DFT results

| compound | symmetry | system | functional | E$_{vac}$ − E$_{CBM}$ [eV] |
|---|---|---|---|---|
| SrAl$_2$SiO$_3$N$_2$(010) surface | P2$_1$2$_1$2$_1$, No. 19 | N (out of AlN) termination above Al (out of AlN), Sr, O, AlON, SiO, SiO, AlON, O, Sr, AlN, AlN and Sr, from the bulk band edges | HSE06 | 1.12 |